Simulation summary

Compound; Space group; Functional; Density of electronic states at ε_F [per eV per atom]
Sn3Te2Se; P-3m1; r2SCAN+rVV10; 0.005